Crystal; Space group; System; Functional; S (n-type, 10²⁰ cm⁻³, 600 K, constant τ) [uV/K]; Seebeck coefficient at 600 K and a hole concentration of 10²⁰ cm⁻³ in the constant relaxation time approximation [uV/K]
SnKAs; P63mc; temperature: 600, doping: 20; a constant relaxation time in r2SCAN with spin-orbit coupling; -190; 159